Simulation summary

1. Cu1 In1 Pt2 (I4/mmm, No. 139): phonons alone in PBEsol, at 300 K electron MFP at room temperature 30.0 nm
2. rutile-type RuO2: phonons alone in PBEsol, at 300 K electron MFP at room temperature 4.3 nm
3. Cu1 Ni1 Zn1 (Pmm2, No. 25): phonons alone in PBEsol, at 300 K electron MFP at room temperature 23.4 nm
4. L12 Zr3Al: phonons alone in PBEsol, at 300 K electron MFP at room temperature 4.8 nm
5. Heusler LiNi2Ge: phonons alone in PBEsol, at 300 K electron MFP at room temperature 10.5 nm
6. Zr2Rh (I4/mcm): phonons alone in PBEsol, at 300 K electron MFP at room temperature 1.1 nm
7. Ca1 N2 (I4/mmm, No. 139): phonons alone in PBEsol, at 300 K electron MFP at room temperature 7.4 nm
8. La2 Th2 Yb1 (R-3m, No. 166): phonons alone in PBEsol, at 300 K electron MFP at room temperature 3.5 nm